Calculated properties

DFT (r2SCAN) gives hexagonal AgZnSn (space group P63mc) a calculated band gap of 0.00 eV.